DFT results

[r2SCAN meta-GGA] benitoite-type KCaP3O9: unit cell volume (28 atoms) = 419.2 Å³, volume per atom = 14.97 Å³
[HSE06 hybrid DFT] monoclinic V2MoO5 in C2/c: unit cell volume = 345.9 Å³, number of formula units Z = 4
[DFT (PBEsol)] Ti2GeSi3 in C2: unit cell volume = 171.1 Å³, number of formula units Z = 2
[r2SCAN meta-GGA] monoclinic TiRe7 in P2/m: unit cell volume = 118.7 Å³, number of formula units Z = 1
[revPBE] face-centered cubic aluminum: unit cell volume = 66.97 Å³, number of atoms in the cell = 4
[HISS] Ni2PdPt3Sb6 in R-3: unit cell volume (hexagonal axes, 36 atoms) = 686.6 Å³
[r2SCAN meta-GGA] Sr2YTaO6 in I4/m: unit cell volume = 282.6 Å³, number of formula units Z = 2
[r²SCAN+D3] YOBr in Pmmn: unit cell volume (Z = 2) = 142.7 Å³, volume per atom = 23.78 Å³
[HSEsol] orthorhombic LaInSe2 in Amm2: unit cell volume = 204.2 Å³, number of atoms in the cell = 8
[r2SCAN meta-GGA] hexagonal La3NbSb5 in P63/mcm: unit cell volume (Z = 2) = 505.6 Å³
[DFT (PBE)] trigonal CaTh2N3 in P-3m1: unit cell volume = 102.3 Å³, number of atoms in the cell = 6, volume per atom = 17.05 Å³
[DFT-LDA] tetragonal gallium(III) telluride (Ga2Te3) in I41md: unit cell volume (Z = 4) = 670.3 Å³